compound	symmetry	case	theory	remark	result
magnesium oxide	-	Sc-on-Mg substitution	HSE06	-	charge-state transition level (+/0) referenced to the VBM 6.27 eV; donor ionization energy (+/0) 0.27 eV
CaGa₂P₂	P6₃/mmc	Se-on-P substitution	r²SCAN with HSE06 band edges	further charges may be stable	charge-state transition level (+/-) referenced to the VBM 0.69 eV; charge-state transition level (+/-) under the CBM 0.07 eV
La₄Zr₃O₁₂	P1	F-on-O substitution, 1a (0.66, 0.49, 0.18)	r²SCAN with HSE06 band edges	-	charge-state transition level (+/0) referenced to the VBM 4.53 eV; donor ionization energy (+/0) 0.95 eV; acceptor ionization energy (0/-) 5.32 eV; charge-state transition level (0/-) under the CBM 0.16 eV
amorphous InGaZnO4	-	electrons trapped by the film itself, mean over sites	HSE06	this method failed its lab check; a learned potential made the glass; only 1 of 6 sites gave a value	acceptor ionization energy (0/-) 3.33 eV; charge-state transition level (0/-) under the CBM -0.56 eV; charge-state transition level (-/2-) referenced to the VBM 3.14 eV; charge-state transition level (-/2-) under the CBM -0.37 eV; charge-state transition level (0/2-) referenced to the VBM 3.23 eV; charge-state transition level (0/2-) under the CBM -0.46 eV
wurtzite AlN	P63mc	Hf on Al's site next to Y on Al's site	r2SCAN	-	charge-state transition level (+/0) referenced to the VBM 3.95 eV; acceptor ionization energy (0/-) 4.58 eV
BaGa₂Ge₂O₈	P2₁/c	Al-on-Ge substitution, 4e Wyckoff site, (x, y, z) = (0.06, 0.08, 0.74)	HSE06	further charges may be stable	acceptor ionization energy (0/-) 1.34 eV; charge-state transition level (0/-) under the CBM 3.98 eV
CuAu-ordered GaAlAs2	P-4m2	Mg on Ga's site	HSE06	-	acceptor ionization energy (0/-) 0.04 eV; charge-state transition level (0/-) under the CBM 1.80 eV
Cu₂ZnSnSe₃S	P1	Al-on-Zn substitution	r²SCAN with HSE06 band edges	-	charge-state transition level (+/0) referenced to the VBM 0.90 eV; donor ionization energy (+/0) 0.01 eV
zinc oxide	-	N-on-O substitution complexed with a Zn vacancy	PBE0	N_O–v_Zn can rearrange into a lower defect	charge-state transition level (+/2-) referenced to the VBM 2.20 eV
Ge(SeO₃)₂	Pa3̄	F-on-O substitution	r²SCAN with HSE06 band edges	-	charge-state transition level (+/0) referenced to the VBM 2.70 eV; donor ionization energy (+/0) 2.39 eV; acceptor ionization energy (0/-) 4.10 eV; charge-state transition level (0/-) under the CBM 0.99 eV
rubidium hexachloroplatinate	Fm3̄m	Cl vacancy	DD-RSH-CAM	-	charge-state transition level (+/0) referenced to the VBM 1.91 eV; donor ionization energy (+/0) 2.97 eV; acceptor ionization energy (0/-) 4.09 eV; charge-state transition level (0/-) under the CBM 0.79 eV
SrZn₂Sb₂	P3̄m1	Zn vacancy	HSE06	-	acceptor ionization energy (0/-) 0.01 eV; charge-state transition level (0/-) under the CBM 0.36 eV; charge-state transition level (-/2-) referenced to the VBM 0.05 eV; charge-state transition level (-/2-) under the CBM 0.33 eV